Calculated properties

compound, symmetry, theory, remark, total magnetic moment [μB per formula unit]
Rh2GdSi2, #139, vdW-DF2, in its own antiferromagnetic order, 0.00
Sc4Ga3, R-3, DFT-r2SCAN, -, 0.00
Al2Mg2Te2S3, #164, r²SCAN+rVV10, -, 0.00
FeNiP, P-62m, DFT-PBEsol, other calculations of this phase find no net moment, 1.18